Simulation summary

Task: estimate the HSE06 result for LiNO2 (Imm2).
Answer: magnetic moment 0.00 μB per atom

Task: estimate the r²SCAN+U result for CoPrO3 (Pnma) (remark: 4f moments left out).
Answer: magnetic moment 0.00 μB per atom